formula; space group; functional; density of states at the Fermi energy including spin-orbit interaction [per eV per atom]
Y₃Pt₃Ga₈; C2/m; DFT (r2SCAN); 0.31